First-principles data

K₃IrF₆ [P2₁/c] was studied in DFT-r2SCAN, where its ⟨q_Bader⟩(K) equals 0.90 e, its ⟨q_Bader⟩(Ir) equals 1.70 e and its ⟨q_Bader⟩(F) equals -0.73 e.
Within DFT-r2SCAN, CrPd₁₄Bi [P4/mmm] is found to have a ⟨q_Bader⟩(Cr) of 1.03 e, a ⟨q_Bader⟩(Pd) of -0.13 e and a ⟨q_Bader⟩(Bi) of 0.76 e.
MgP₃O₉ [Cc] was studied in DFT-r2SCAN, where its ⟨q_Bader⟩(Mg) equals 1.80 e, its ⟨q_Bader⟩(P) equals 3.89 e and its ⟨q_Bader⟩(O) equals -1.50 e.
C₁₈H₁₀F₂N₂O [P1̄] was studied in r2SCAN+rVV10, where its ⟨q_Bader⟩(C) equals 0.23 e, its ⟨q_Bader⟩(H) equals 0.08 e, its ⟨q_Bader⟩(O) equals -1.14 e, its ⟨q_Bader⟩(N) equals -1.26 e and its ⟨q_Bader⟩(F) equals -0.69 e.
Pb₂As₃O₆Cl [Pnma] was studied in r2SCAN+rVV10, where its ⟨q_Bader⟩(Pb) equals 1.43 e, its ⟨q_Bader⟩(As) equals 1.77 e, its ⟨q_Bader⟩(O) equals -1.23 e and its ⟨q_Bader⟩(Cl) equals -0.75 e.
Within DFT-r2SCAN, Y₄CoCu₃ [Pmm2] is found to have a ⟨q_Bader⟩(Y) of 1.47 e, a ⟨q_Bader⟩(Co) of -1.57 e and a ⟨q_Bader⟩(Cu) of -1.43 e.
Within DFT-r2SCAN, V₃PtBe₈ [P3m1] is found to have a ⟨q_Bader⟩(V) of 0.61 e and a ⟨q_Bader⟩(Pt) of -3.28 e.
Ag₂SiS₃ [Cc] was studied in DFT-r2SCAN, where its ⟨q_Bader⟩(Ag) equals 0.46 e, its ⟨q_Bader⟩(Si) equals 2.63 e and its ⟨q_Bader⟩(S) equals -1.19 e.